Within r²SCAN with HSE06 band edges, Ge on Mg's site in La2MgGeO6 (space group R-3) is found to have a 0–0 transition energy for hole capture starting from charge state 0 of 3.92 eV, a Franck-Condon shift dFC for capture of a hole by a center of charge 0 of 1.24 eV, an average phonon energy for hole capture in charge state 0 of 69 meV, a lower bound to the Huang-Rhys S factor for hole capture at a centre in charge state 0 of 18.0, a crossing-point barrier for nonradiative multiphonon hole capture by the center in charge state 0 of 1.45 eV and a photoluminescence peak energy for radiative recombination of a valence-band hole with the defect in charge state 0 of 2.68 eV.

Within DFT-HSE06, interstitial Li in TeO3 (space group R-3c) is found to have a donor level (+1/0) above Ev of 2.89 eV and a donor level (+1/0) below Ec of 0.04 eV.

Within DFT-HSE06, the (100) surface of orthorhombic SiSe2 (Se termination above Si, from the bulk band edges) is found to have a surface IP of 6.22 eV.

A nitrogen atom occupying a selenium lattice site in CuGaTeSe (space group Cc) (in the growth that favours it most) was studied in r²SCAN+rVV10 with HSE06 band edges, where its midgap formation energy equals 1.70 eV.

Within DFT-PBEsol, ZnSbTe (space group Pmn21) is found to have a lowest ω_opt(Γ) (< 0 if imaginary) of 31.73 cm-1.

Within DFT-r2SCAN, the strontium palladium arsenide Sr3Pd4As4 (space group Immm) is found to have a (ρλ)_max (worst transport axis) of 27.1 ×10⁻¹⁶ Ω m².

Within DFT-r2SCAN, VO2F (space group Cc) (at 300 K) is found to have an upper cut-off frequency enclosing 50% of the integrated spectral thermal conductivity κ(ω) of 104 cm-1 and an upper cut-off frequency enclosing 90% of the integrated spectral thermal conductivity κ(ω) of 426 cm-1.

Within DFT-r2SCAN, Ta2Nb5Pd2 intermetallic (space group P-1) is found to have an average volume of tantalum atoms by Bader partitioning of 17.5 Å³, an average volume of niobium atoms by Bader partitioning of 16.4 Å³ and an average volume of palladium atoms by Bader partitioning of 18.9 Å³.

the lanthanum nickel boride LaNi4B4 (space group P4_2/n) was studied in DFT-r2SCAN (remark: metallic, and in good metals electrons carry most of the heat), where its B/G ratio equals 2.43, its P-wave velocity VP equals 6.50 km/s, its transverse speed of sound equals 3.35 km/s, its average acoustic velocity equals 3.75 km/s, its ΘD equals 503 K and its κL,min equals 1.5 W m⁻¹ K⁻¹.

A chromium atom occupying a zinc lattice site in cadmium zinc sulfide CdZn2S3 (space group Cc) (site 4a at 0.0 0.25 0.5, in the growth that favours it most) was studied in r²SCAN with HSE06 band edges, where its midgap formation energy equals 0.89 eV.

Within DFT-r2SCAN, Li2Tl intermetallic (space group Cmcm) is found to have an interband contribution to ε2 at 3 eV of 13 and an interband contribution to ε2 at 5 eV of 3.2.

A missing phosphorus atom in ordered HgGeAs0.5P1.5 (space group C2) (site 4c at 0.25 0.24 0.28) was studied in r²SCAN with HSE06 band edges (remark: further charges may be stable), where its unpaired-electron count n_unp at a net charge of 0 equals 1 and its unpaired-electron count n_unp at a net charge of -1 equals 0.00.

Within DFT-r2SCAN, the barium copper oxide Ba3Cu2O6 (space group I4/mmm) is found to have a number of electrons in occupied 5p states per Ba atom of 5.9, a normalized first moment of the occupied Ba 5p projected density of states about EF of -10.80 eV, a number of electrons in occupied 3d states per Cu atom of 9.1, a normalized first moment of the occupied Cu 3d projected density of states about EF of -3.48 eV, a number of electrons in occupied 2p states per O atom of 5.2 and a normalized first moment of the occupied O 2p projected density of states about EF of -2.16 eV.

the sodium europium sulfide NaEuS2 (space group R-3m) was studied in DFT-r2SCAN, where its mean Bader effective charge QB of Na equals 0.87 e, its mean Bader effective charge QB of Eu equals 1.76 e and its mean Bader effective charge QB of S equals -1.31 e.

A zinc atom occupying a tin lattice site in cassiterite (SnO2) was studied in DFT-r2SCAN, where its donor level (+1/0) above Ev equals -0.19 eV, its acceptor level (0/-1) above Ev equals 0.19 eV and its double acceptor level (-1/-2) above Ev equals 0.67 eV.

CsCl-type YAu was studied in DFT-r2SCAN, where its PDOS(EF) of yttrium 4d orbitals per eV per atom of Y equals 0.63 and its PDOS(EF) of gold 5d orbitals per eV per atom of Au equals 0.076.

Within DFT-HSE06, CsSn intermetallic (space group I4_1/acd) is found to have a calculated band-gap energy of 1.14 eV.

τ-MnAl (space group P4/mmm) was studied in DFT-r2SCAN, where its PDOS(EF) of manganese 3d orbitals per eV per atom of Mn equals 0.45 and its PDOS(EF) of aluminum 3p orbitals per eV per atom of Al equals 0.21.

Within r²SCAN+D3(BJ), AgCN (space group R3m) (-0.5% biaxial strain in the (11-20) plane) (remark: doubtful: it relaxed to a cell whose proportions differ from the given one's by over 8%) is found to have a volume of 16.8 Å³ per atom.

Within DFT-r2SCAN, TiPd4Zn2In intermetallic (space group P4/mmm) is found to have an absolute value of eQV_zz/h at the palladium nucleus of 87.9 MHz, a Pd NQR frequency ν_NQR (highest line) of 26.4 MHz, an electric field gradient Vzz at In of 1.85 ×10²¹ V/m², an asymmetry parameter of the electric field gradient at In of 0.00, an absolute value of eQV_zz/h at the indium nucleus of 34.6 MHz and an In NQR frequency ν_NQR (highest line) of 5.76 MHz.

Within DFT-r2SCAN, the silver ruthenium oxide Ag2RuO4 (space group C2/m) is found to have an interband contribution to ε2 at 0.5 eV of 21, an interband contribution to ε2 at 0.75 eV of 28, an interband contribution to ε2 at 1 eV of 28, an interband contribution to ε2 at 1.25 eV of 20, an interband contribution to ε2 at 1.5 eV of 14 and an interband contribution to ε2 at 2 eV of 12.

Within r²SCAN+rVV10, the cesium cerium thorium sulfide Cs3Ce2ThS6 (space group C2/m) is found to have a shortest Th–S distance of 2.82 Å, a shortest Ce–S distance of 2.90 Å and a shortest Cs–S distance of 3.47 Å.

Yb(NH2)2 (space group I4_1/amd) was studied in DFT-r2SCAN, where its net magnetic moment μ equals 0.02 μB per atom.

ordered Ga0.5Al0.5P (space group R-3m) (+3% biaxial strain in the (0001) plane) was studied in GFN1-xTB (tight binding), where its volume equals 24.1 Å³ per atom.